DFT results

formula  symmetry  system  method  remark  result
hexagonal Ru(10-10)/β′-TaRu(111) interface  -  -  r²SCAN+rVV10  -  work of interfacial separation 5.22 J m-2; shortest film–substrate distance 2.45 Å; Φ(Ru) − Φ(TaRu) 0.314 eV
Cl<sub>6</sub>IrK  No. 15  -  r²SCAN+rVV10  -  distance to the convex hull 23 meV atom⁻¹; cohesive energy (E<sub>coh</sub>) 3.09 eV per atom; density ρ 3.57 g cm⁻³; formation enthalpy with spin-orbit coupling -1.062 eV per atom
GeRu<sub>4</sub>Si<sub>3</sub>Sr<sub>2</sub>  No. 38  -  vdW-DF2  -  volume 20.4 Å^3/atom
La<sub>4</sub>Se<sub>5</sub>Sr  No. 139  -  r²SCAN+rVV10  -  E<sub>f</sub> -2.28 eV per atom
RbIO<sub>2</sub>F<sub>2</sub> (rubidium difluoroiodate)  No. 29  -  r²SCAN  -  powder d<sub>eff</sub> 2.38 pm/V; maximum SHG coefficient d for parallel pump and harmonic polarizations 5.21 pm/V; Miller δ 0.631 pm/V
F<sub>2</sub>HfO<sub>11</sub>P<sub>2</sub>Ta<sub>2</sub>  No. 4  -  r²SCAN+rVV10  -  E<sub>f</sub> -3.07 eV per atom
ZnGeF<sub>6</sub> (zinc hexafluorogermanate)  No. 163  -  r²SCAN  -  distance to the convex hull 10 meV atom⁻¹; cohesive energy (E<sub>coh</sub>) 3.97 eV per atom; density ρ 4.56 g cm⁻³
chalcopyrite silver aluminum disulfide  -  -  rVV10  -  E<sub>f</sub> -0.82 eV per atom
C<sub>10</sub>H<sub>5</sub>Cl<sub>4</sub>NS<sub>2</sub>  No. 4  -  HSE06  -  calculated E<sub>g</sub>^dir 3.64 eV; calculated energy gap including spin-orbit interaction 3.53 eV
non-crystalline Si<sub>0.5</sub>Y<sub>0.35</sub>Al<sub>0.15</sub>O<sub>1.52</sub>N<sub>0.15</sub>  -  -  r²SCAN  a learned potential made the glass  E<sub>form</sub> -3.067 eV per atom
MoSi2-type Al<sub>2</sub>Os  -  -  r²SCAN  -  mean on-site force constant Φ<sub>ii</sub> of Os 293 N/m; mean on-site force constant Φ<sub>ii</sub> of Al 186 N/m
AsRuV(311) surface  No. 216  V-terminated, with As beneath  r²SCAN  -  work function Φ 4.46 eV